With r2SCAN, we obtain for Ga2Cr3NbC2 [P3m1] a molecular-field ordering temperature of 976 K, a paramagnetic Curie temperature θp of -184 K and a magnon energy bandwidth of 494 meV.

With r2SCAN+U, we obtain for Sr2CuH2Se4O12 [P-1] a molecular-field ordering temperature of 46 K, a paramagnetic Curie temperature θp of -46 K, a magnon energy bandwidth of 24 meV and a largest spin-wave velocity of 19 km s⁻¹.

Calculations on Pt2PdRh [R-3m] with r2SCAN yield a molecular-field ordering temperature of 665 K, a paramagnetic Curie temperature θp of 624 K and a magnon energy bandwidth of 845 meV.

With r2SCAN+U, we obtain for RhCoF6 [C2] a molecular-field ordering temperature of 118 K and a paramagnetic Curie temperature θp of 59 K.